DFT results

Formula & Symmetry & Functional & Result \\
\hline
tetragonal Ti$_2$Fe$_2$RhPtGa$_2$ & P-4m2 & DFT (r2SCAN) & states at Fermi level with spin-orbit coupling 0.27 per eV per atom \\
orthorhombic IrPdZn$_6$ & Pmm2 & DFT (r2SCAN) & states at Fermi level with spin-orbit coupling 0.30 per eV per atom \\
tetragonal Ni$_2$AuGa$_2$ & P4/mbm & DFT (r2SCAN) & states at Fermi level with spin-orbit coupling 0.40 per eV per atom \\
tetragonal Sr$_5$Pt$_2$Sn & I4/mcm & DFT (r2SCAN) & states at Fermi level with spin-orbit coupling 0.55 per eV per atom \\
ScHf3N4 & Pm-3m & DFT (r2SCAN) & states at Fermi level with spin-orbit coupling 0.26 per eV per atom; cohesive energy with spin-orbit coupling 7.16 eV/atom \\
monoclinic Ba$_3$LaPt$_2$O$_9$ & C2/c & DFT (r2SCAN) & states at Fermi level with spin-orbit coupling 0.38 per eV per atom \\
cubic ScHfRh$_2$ & Fm-3m & DFT (r2SCAN) & states at Fermi level with spin-orbit coupling 0.78 per eV per atom; cohesive energy with spin-orbit coupling 6.13 eV/atom \\
tetragonal ScAu$_4$ & I4/m & DFT (r2SCAN) & states at Fermi level with spin-orbit coupling 0.28 per eV per atom \\
rhombohedral CoPt & R-3m & DFT (r2SCAN) & states at Fermi level with spin-orbit coupling 0.84 per eV per atom; cohesive energy with spin-orbit coupling 4.89 eV/atom \\
tetragonal Nb$_5$Sn$_2$Ge & I4/mcm & DFT (r2SCAN) & states at Fermi level with spin-orbit coupling 0.54 per eV per atom \\
Mg6Zn2Sn & Immm & DFT (r2SCAN) & states at Fermi level with spin-orbit coupling 0.36 per eV per atom \\
VFeIr6 & P4/mmm & DFT (r2SCAN) & states at Fermi level with spin-orbit coupling 0.84 per eV per atom; cohesive energy with spin-orbit coupling 6.27 eV/atom \\